Compound	Space group	Theory	Result
MgHfPd	P4/nmm	PBEsol	unit cell volume (6 atoms) 108.7 Å³
Ba3La2Sb2Se3	R3m	r²SCAN+rVV10	unit cell volume (hexagonal axes, Z = 3) 1072 Å³
Y4FeGa12	Im-3m	r²SCAN	unit cell volume 625.6 Å³; number of atoms in the cell 34; volume per atom 18.40 Å³
PbGe2Si2	Imm2	r²SCAN+SOC	unit cell volume 493.0 Å³; number of atoms in the cell 20
PbSrTi2O6	P4mm	PBE	unit cell volume (10 atoms) 125.9 Å³
Al2B5	Cmcm	r²SCAN	unit cell volume 491.7 Å³; number of formula units Z 8; volume per atom 8.780 Å³
Mo3Ga8	C2/m	r²SCAN	unit cell volume (22 atoms) 330.7 Å³
PdAg3	Pnnm	EAM (force field)	unit cell volume 131.2 Å³; number of atoms in the cell 8
FrCsAgGaF6	F-43m	r²SCAN	unit cell volume 692.7 Å³; number of formula units Z 4
MoAl	Cmmm	PET-OMAD-S (machine-learned potential)	unit cell volume 59.56 Å³; number of formula units Z 2
SrCaAuP	F-43m	LDA	unit cell volume (16 atoms) 366.7 Å³
NbIrSi	Imma	MACE-MPA-0 (machine-learned potential)	unit cell volume 178.4 Å³; number of atoms in the cell 12; volume per atom 14.87 Å³